Calculated properties

[HSE06 + SOC] AgAuCl4 (space group C2/c): 900 K intrinsic carrier concentration = 3.8e+15 cm⁻³
[r²SCAN+U] tetragonal SmCrO4 (samarium chromate(V)) (space group I4122): shear modulus of elasticity = 45.0 GPa, elastic modulus = 121 GPa, Poisson's ratio = 0.35, ρ = 5.31 g/cc, K = 130 GPa, Ranganathan–Ostoja-Starzewski anisotropy index = 3.6
[DFT-r2SCAN] monoclinic Bi4O11V2 (space group Cm): formation energy from the elements = -1.85 eV atom⁻¹
[optB88-vdW] orthorhombic MoPd2 (space group Cmcm): formation energy from the elements = -0.11 eV atom⁻¹
[r²SCAN shifted to the HSE06 gap] orthorhombic AlAs3Ca3 (space group Pnma): computed absorption threshold measured from the band-gap energy = 0.53 eV, direct optical absorption onset E_onset at 10 μm⁻¹ = 2.68 eV, optical absorption coefficient for vertical transitions at a wavelength of 589 nm = 1.8 per μm, ideal solar cell efficiency for a 0.5 μm thick absorber with direct absorption only = 18.2 %
[DFT (LDA)] tetragonal ZnCN2 (zinc cyanamide) (space group I-42d): formation energy from the elements = -0.27 eV atom⁻¹
[DFT-r2SCAN] Y2Cu3Ga5 (space group Ibam): volume-normalised absorption cross-section of a small spherical particle in water over 400–700 nm = 16 μm²/μm³, volume-normalised absorption cross-section of a small spherical particle in water over 700–1350 nm = 6.7 μm²/μm³
[r²SCAN+rVV10] rhombohedral Ac3CeCs4S8 (space group R-3m): ⟨q_Bader⟩(Cs) = 0.79 e, ⟨q_Bader⟩(Ce) = 1.91 e, ⟨q_Bader⟩(Ac) = 2.06 e, ⟨q_Bader⟩(S) = -1.41 e
[DFT-r2SCAN] Ca2Ni3PdP4 (space group P-4m2): volume-normalised absorption cross-section of a small spherical particle in water over 400–700 nm = 26 μm²/μm³, volume-normalised absorption cross-section of a small spherical particle in water over 700–1350 nm = 5.9 μm²/μm³
[the study of adsorption in HSE06 (starting from r²SCAN's structures)] (01-1) triclinic CuFe2O12V3 surface (space group P-1), slab: large: H adsorption energy (HSE06) = -2.67 eV
[DFT-r2SCAN] hexagonal AgHf2Zn6 (space group P6/mmm): hafnium 5d density of states at the Fermi energy per eV per hafnium atom = 1.31, silver 4d density of states at the Fermi energy per eV per silver atom = 0.036, zinc 3d density of states at the Fermi energy per eV per zinc atom = 0.016
[DFT-r2SCAN] Y3Pd4Ge4 (space group Immm): ⟨q_Bader⟩(Y) = 1.78 e, ⟨q_Bader⟩(Pd) = -0.87 e, ⟨q_Bader⟩(Ge) = -0.47 e
[r²SCAN+U] BaFe(BO3)2 (space group P-1): ratio of bulk to shear moduli (K/G) = 2.53, v_l = 5.86 km/s, shear sound velocity = 2.98 km/s, mean acoustic wave velocity = 3.34 km/s, Debye temp. = 433 K, κ_ph,min = 1.2 W/mK
[DFT-PBEsol] FeIr3 (space group Pm-3m) (remark: not the ground state; doubtful): volume per atom = 13.1 Å³ per atom
[DFT-r2SCAN] triclinic Cl6GeInRb (space group P-1): formation energy from the elements = -1.44 eV atom⁻¹
[DFT-r2SCAN] monoclinic CoMo2NiPt3 (space group C2/m): ρ = 15.22 g/cc, formation energy ΔE_cp relative to the most competing phases = 25 meV per atom, energy of cohesion = 5.63 eV atom⁻¹, density of states at the Fermi level = 0.68 per eV per atom
[DFT-HSE06] monoclinic As3MoNb (space group C2/m), ε_biax = -1.6% in the (100) plane: mean density of states in a window of roughly ±0.2 eV centred on E_F = 0.353 states/eV per atom
[r²SCAN + SOC] β-NaFeO2-type lithium thiogallate, p-type carriers: Seebeck coefficient at 600 K and a carrier concentration of 1e+18 cm⁻³ = 664 μV/K, Seebeck coefficient at 600 K and a carrier concentration of 1e+19 cm⁻³ = 467 μV/K, Seebeck coefficient at 600 K and a carrier concentration of 1e+20 cm⁻³ = 277 μV/K, Seebeck coefficient at 600 K and a carrier concentration of 1e+21 cm⁻³ = 121 μV/K
[DFT-r2SCAN] hexagonal Ga3Hf2Ru (space group P63/mmc): C11 = 252 GPa, C12 = 104 GPa, C13 = 110 GPa, C33 = 298 GPa, C44 = 115 GPa
[PBEsol+DMFT] orthorhombic Bi2NiO6 (space group Pnnm), neutral nickel vacancy defect, simulation box of 36 atoms: largest paramagnetic-state d-shell local moment at long times = 0.535 μ_B, largest equal-time local magnetic moment of any d shell = 1.248 μ_B
[DFT-HSE06] trigonal AlAsInP (space group P3m1), +3% strain applied along the [1-100] axis: computed energy band gap = 1.44 eV
[DFT-r2SCAN] HfRhPtIn (space group F-43m): volume-normalised absorption cross-section of a small spherical particle in water over 400–700 nm = 15 μm²/μm³, volume-normalised absorption cross-section of a small spherical particle in water over 700–1350 nm = 8.4 μm²/μm³
[DFT-r2SCAN] monoclinic Cd3F8K2 (space group C2/m): K 3p orbital occupancy per atom = 6.0, mean energy of the filled potassium 3p states measured from the valence band edge = -9.73 eV, Cd 4d orbital occupancy per atom = 10, mean energy of the filled cadmium 4d states measured from the valence band edge = -4.83 eV, F 2p orbital occupancy per atom = 5.8, mean energy of the filled fluorine 2p states measured from the valence band edge = -1.48 eV
[r²SCAN with HSE06's shift] a-Si–Y–O–N (27.5 at.% Si, 14.2 at.% Y, 22.1 at.% O and 36.1 at.% N) (remark: a learned potential made the glass): computed E_Tauc = 4.506 eV, index of refraction at 633 nm = 2.017
[DFT-r2SCAN] CaY2Ag3In3 (space group Amm2): shear modulus of elasticity = 24.9 GPa, elastic modulus = 66.5 GPa, Poisson's ratio = 0.33, ρ = 6.99 g/cc, K = 64.7 GPa, Ranganathan–Ostoja-Starzewski anisotropy index = 6.5
[DFT-r2SCAN] hexagonal Co6DyGe6 (space group P6/mmm): intensity reflection coefficient at 450 nm = 47 %, intensity reflection coefficient at 550 nm = 47 %, intensity reflection coefficient at 633 nm = 46 %, intensity reflection coefficient at 650 nm = 46 %
[DFT-r2SCAN] tetragonal Al3MoPd12 (space group P4/mmm): molybdenum 4d density of states at the Fermi energy per eV per molybdenum atom = 1.51, palladium 4d density of states at the Fermi energy per eV per palladium atom = 0.46, aluminum 3p density of states at the Fermi energy per eV per aluminum atom = 0.17
[DFT-r2SCAN] orthorhombic Bi3Ca2Pd4 (space group Cmce): CIELAB lightness L* = 76, CIELAB a* = 4, CIELAB yellow-blue coordinate b* = 5, chroma in the CIE L*a*b* colour space = 6
[PET-OMat-S+D3(BJ) (machine-learned potential)] rhombohedral AsB4PSb2 (space group R3m): lowest ω_opt(Γ) (< 0 if imaginary) = 80.63 cm^-1, average lattice thermal conductivity at 300 K = 121.8 W/mK, κ_lat ⊥ c at 300 K = 148.2 W/mK, c-axis component of the lattice thermal conductivity tensor at 300 K = 68.95 W/mK, average κ_L at 300 K (isotopically pure) = 138.3 W/mK
[DFT-r2SCAN] orthorhombic Ag2O3 (silver(III) oxide) (space group Fdd2), T/K = 300: phonon thermal conductivity along the a axis = 34 W/mK, κ_ph ∥ b = 24 W/mK, lattice thermal conductivity along the c axis = 13 W/mK
[r²SCAN + SOC] tetragonal CaCu2O2 (space group I41/amd): intrinsic σ/τ along the a axis at 900 K = 0.00038 ×10¹⁸ per Ω m s, undoped electrical conductivity over relaxation time along the c axis at 900 K = 0.00023 ×10¹⁸ per Ω m s
[r²SCAN+U] VOF (space group P21): C46 = -3.0 GPa